Simulation summary

Tl3USe4 (P2/c) | r2SCAN+rVV10 | energy above hull: 10 meV/atom | cohesive energy: 3.85 eV/atom | density: 7.88 g/cm³ | formation energy with spin-orbit coupling: -0.824 eV/atom
Pu2MgBr6 (C2/m, no. 12) | r2SCAN+rVV10 | energy above hull: 55 meV/atom | cohesive energy: 3.75 eV/atom | density: 6.00 g/cm³ | formation energy with spin-orbit coupling: -1.689 eV/atom
NaH3S (Pmc21, no. 26) | r2SCAN+rVV10 | energy above hull: 49 meV/atom | cohesive energy: 2.69 eV/atom | density: 1.03 g/cm³
Ca2MgC3O9 (P31c, no. 159) | r2SCAN | energy above hull: 12 meV/atom | cohesive energy: 5.97 eV/atom | density: 2.80 g/cm³
CeBaNa2Se4 (P2/m, no. 10) | r2SCAN+rVV10 | energy above hull: 62 meV/atom | cohesive energy: 4.24 eV/atom | density: 4.61 g/cm³
InSr2KBr6 (R3, no. 146) | r2SCAN+rVV10 | energy above hull: 69 meV/atom | cohesive energy: 3.58 eV/atom | density: 3.56 g/cm³
HgO2 (Pbca) | r2SCAN+rVV10 | energy above hull: 302 meV/atom | cohesive energy: 2.17 eV/atom | density: 8.86 g/cm³ | formation energy with spin-orbit coupling: -0.014 eV/atom
Tl3FeF6 (P21/c) | r2SCAN+U | energy above hull: 0.0 meV/atom | density: 7.19 g/cm³ | formation energy with spin-orbit coupling: -2.191 eV/atom
ScTbGe2O7 (C2, no. 5) | r2SCAN (remark: 4f levels left out) | energy above hull: 5 meV/atom | density: 5.30 g/cm³
PuIn2Ba3O9 (P-3m1, no. 164) | r2SCAN+U | energy above hull: 0.0 meV/atom | density: 7.44 g/cm³
PdCs2TeS (Imm2, no. 44) | r2SCAN+rVV10 | energy above hull: 31 meV/atom | cohesive energy: 3.32 eV/atom | density: 5.32 g/cm³ | formation energy with spin-orbit coupling: -1.001 eV/atom
ScCs5O4 (Pmmn, no. 59) | r2SCAN+rVV10 | energy above hull: 57 meV/atom | cohesive energy: 3.85 eV/atom | density: 4.82 g/cm³
Pb2MnCl6 (P42/mnm) | r2SCAN+U+rVV10 | energy above hull: 70 meV/atom | density: 4.32 g/cm³ | formation energy with spin-orbit coupling: -1.331 eV/atom
NiAg4TeO6 (P-1, no. 2) | r2SCAN+U | energy above hull: 0.0 meV/atom | density: 7.16 g/cm³ | formation energy with spin-orbit coupling: -0.761 eV/atom
HfP2Se6 (R3, no. 146) | r2SCAN+rVV10 | energy above hull: 0.0 meV/atom | cohesive energy: 3.92 eV/atom | density: 4.91 g/cm³ | formation energy with spin-orbit coupling: -0.584 eV/atom
MgAu2F8 (P21/c) | r2SCAN | energy above hull: 0.0 meV/atom | cohesive energy: 3.33 eV/atom | density: 6.17 g/cm³ | formation energy with spin-orbit coupling: -1.939 eV/atom
C4H3KO4 (Pbcm) | r2SCAN+rVV10 | energy above hull: 183 meV/atom | cohesive energy: 5.10 eV/atom | density: 1.90 g/cm³
C16H8Fe3N2O9S2 (P-1, no. 2) | r2SCAN+rVV10 | energy above hull: 289 meV/atom | cohesive energy: 5.37 eV/atom | density: 1.96 g/cm³
PuRb2Te3 (C2/m, no. 12) | r2SCAN+rVV10 | energy above hull: 62 meV/atom | cohesive energy: 3.40 eV/atom | density: 5.48 g/cm³ | formation energy with spin-orbit coupling: -1.256 eV/atom
AlSiO3 (P-31m) | r2SCAN | energy above hull: 82 meV/atom | cohesive energy: 6.29 eV/atom | density: 3.19 g/cm³
NpBaO3 (Pnma, no. 62) | r2SCAN+U | energy above hull: 0.0 meV/atom | density: 8.20 g/cm³
ZrCr2Sr3O9 (C2, no. 5) | r2SCAN+U | energy above hull: 32 meV/atom | density: 5.51 g/cm³
GaCdON (Pca21, no. 29) | r2SCAN | energy above hull: 51 meV/atom | cohesive energy: 3.82 eV/atom | density: 6.56 g/cm³
ZnFrF3 (Pm-3m, no. 221) | r2SCAN | energy above hull: 80 meV/atom | density: 7.34 g/cm³ | formation energy with spin-orbit coupling: -2.667 eV/atom